Simulation summary

LaBiSc2O6 [R3], at the lattice parameters of LaBiAl2O6 | CAM-B3LYP+SOC (remark: without LO-TO splitting) | top zone-centre optical mode: 911 cm⁻¹
InBNP [R3m], pressure: 5 GPa | DFT (PBEsol) (remark: without LO-TO splitting) | top zone-centre optical mode: 980 cm⁻¹
ZrTiAs [I4/mmm], at 5 GPa | DFT (r2SCAN) (remark: without LO-TO splitting) | top zone-centre optical mode: 368 cm⁻¹
MgCdZn2S4 [I-42m] | DFT (PBEsol) (remark: without LO-TO splitting) | top zone-centre optical mode: 369 cm⁻¹